Computed values

r2SCAN predicts that WPdSi$_{2}$ [P4/mmm] has a unit-cell volume of 55.90 Å³ and a number of atoms in the cell of 4. r²SCAN+rVV10 predicts that CaAgVO$_{4}$ [Cmcm] has a unit-cell volume (Z = 4) of 384.7 Å³. r²SCAN+rVV10 predicts that NaPb14GdTe24 [P1] has a unit-cell volume (40 atoms) of 1351 Å³ and a volume per atom of 33.77 Å³. r2SCAN gives Ba$_{2}$LaVO$_{6}$ [Cmc2$_{1}$] a unit-cell volume of 736.0 Å³ and a number of atoms in the cell of 40. r²SCAN+rVV10 predicts that BeTe [P6$_{3}$mc] has a unit-cell volume (Z = 4) of 179.1 Å³. r2SCAN gives lithiated spinel LiVO$_{2}$ a unit-cell volume (Z = 16) of 556.8 Å³. r²SCAN+rVV10 predicts that W$_{3}$Co$_{2}$Al$_{3}$ [P-62m] has a unit-cell volume of 113.2 Å³ and a number of formula units Z of 1. r2SCAN predicts that Mg4SiGe [P4/mmm] has a unit-cell volume of 127.5 Å³, a number of atoms in the cell of 6 and a volume per atom of 21.25 Å³. r2SCAN gives Tl$_{2}$ClI [P4/mmm] a unit-cell volume of 157.5 Å³ and a number of formula units Z of 1. r2SCAN predicts that CsRhO$_{2}$ [P6$_{3}$/mmc] has a unit-cell volume (Z = 2) of 118.5 Å³. PET-OMat-S (machine-learned potential) predicts that Hf$_{3}$ZrN$_{4}$ [Pm-3m] has a unit-cell volume of 94.14 Å³ and a number of formula units Z of 1. PET-OMAD-S (machine-learned potential) predicts that AlAsO$_{4}$ [I-4] has a unit-cell volume (12 atoms) of 198.2 Å³. r²SCAN+rVV10 gives SnGeI4 [P2/m] a unit-cell volume of 228.4 Å³ and a number of formula units Z of 1. PET-OMat-S (machine-learned potential) gives FeCoNi$_{2}$ [R-3m] a unit-cell volume (hexagonal axes, Z = 3) of 132.0 Å³ and a volume per atom of 11.00 Å³. LDA predicts that ZnSb2 [Pa-3] has a unit-cell volume of 281.1 Å³ and a number of atoms in the cell of 12. PBE+D3(BJ) gives NbSSe [P-6m2] a unit-cell volume of 231.9 Å³, a number of formula units Z of 4 and a volume per atom of 19.32 Å³. r2SCAN predicts that YMg$_{2}$In$_{3}$ [Cmmm] has a unit-cell volume of 283.1 Å³ and a number of formula units Z of 2. rVV10 predicts that NaH$_{4}$WNS$_{4}$ [I-4] has a unit-cell volume (22 atoms) of 405.9 Å³. PBEsol gives Ba$_{2}$CuH$_{6}$ [Cmce] a unit-cell volume (36 atoms) of 472.5 Å³. r2SCAN predicts that YScGa [P4/nmm] has a unit-cell volume (6 atoms) of 144.5 Å³. PBEsol predicts that rock-salt CrN (remark: not the ground state) has a unit-cell volume (8 atoms) of 67.16 Å³. PBEsol predicts that SrCuSF [P4/nmm] has a unit-cell volume (Z = 2) of 130.5 Å³. r2SCAN predicts that In$_{2}$AsSe [R-3m] has a unit-cell volume (hexagonal axes) of 285.1 Å³ and a number of atoms in the cell of 12. r²SCAN+rVV10 predicts that CsCd$_{4}$Bi$_{3}$ [P4/mmm] has a unit-cell volume of 265.1 Å³, a number of atoms in the cell of 8 and a volume per atom of 33.14 Å³.